Formula & Symmetry & Functional & Remark & Net magnetic moment [μB/formula unit] \\
\hline
Cs$_{2}$KCo$_{3}$F$_{9}$ & P6$_{3}$/mmc & DFT-r2SCAN & another spin order may be lower & 9.0 \\
double perovskite Sr$_{2}$AlTaO$_{6}$ & Fm$\bar{3}$m & DFT-r2SCAN & - & 0.00 \\
NaCrBr$_{3}$ & P2$_{1}$/c & r2SCAN+rVV10 & - & 4.0 \\
SrTh$_{2}$H$_{6}$ & Immm & DFT-r2SCAN & - & 0.00 \\
beta-Sr$_{2}$GeN$_{2}$ & - & r2SCAN+rVV10 & - & 0.00 \\
MoPtCo$_{6}$ & P4/mmm & OFR2 & another spin order may be lower & 6.67 \\
Fe$_{2}$CoPd & P4/mmm & DFT-PBE & another spin order may be lower & 7.75 \\
Co$_{3}$PdPt$_{2}$ & P4/mmm & DFT-r2SCAN & - & 7.30 \\
Cu$_{2}$ZrO$_{5}$ & Fdd2 & DFT-r2SCAN & - & 0.00 \\
ScPd5H2 & Cmmm & DFT-r2SCAN & - & 0.00 \\
UZr$_{23}$CO$_{23}$N$_{16}$ & Pm & r2SCANh & - & 0.00 \\
AmNTe & P4/nmm & HSEsol & another spin order may be lower & 4.52 \\
SrNi$_{3}$ & R$\bar{3}$m & DFT-PBEsol & - & 0.00 \\
KSr4P2I3 & Immm & DFT-r2SCAN & - & 0.00 \\
Li$_{3}$Bi & R$\bar{3}$m & DFT-r2SCAN & - & 0.00 \\
EuBeH4 & Cmcm & DFT-PBE & - & 6.98 \\
Mn5Ti3O16 & Cm & r2SCAN+U & - & 3.00 \\
Cu$_{4}$CrFeSn$_{2}$S$_{8}$ & I$\bar{4}$m2 & N12 & another spin order may be lower & 7.43 \\
Sr$_{2}$CuO$_{2}$Cl & R$\bar{3}$m & HSEsol & - & 0.00 \\
CsScHf$_{2}$O$_{6}$ & Imm2 & DFT-r2SCAN & - & 0.00 \\
RbKTe$_{2}$ & Pmc2$_{1}$ & r2SCAN+rVV10 & - & 0.00 \\
Co$_{4}$Ni$_{3}$ & I4/mmm & DFT-r2SCAN & - & 9.59 \\
TaVTi$_{2}$O$_{8}$ & Immm & DFT-PBEsol & another spin order may be lower & 2.00 \\
NiCu2Ru & P4/mmm & WC & another spin order may be lower & 1.56 \\
InSeBr & P3m1 & r2SCAN+rVV10 & - & 0.00 \\
DyRh2Si2 & I4/mmm & DFT-HSE06 & other calculations of this phase find no net moment & 5.16 \\
MnRhBi & F$\bar{4}$3m & AM05 & other calculations of this phase find no net moment & 3.63 \\
ScTiN$_{2}$ & C2/m & DFT-r2SCAN & - & 0.00 \\
Ni2InAlO5 & P-1 & r2SCAN+U & - & 0.00 \\
Li$_{2}$GdGaS$_{4}$ & I$\bar{4}$2m & DFT-r2SCAN & - & 0.00 \\
Cu$_{5}$SeS$_{3}$ & R3m & DFT-r2SCAN & - & 0.00 \\
RbCoCl$_{3}$ & Pm$\bar{3}$m & r2SCAN+U & - & 0.00 \\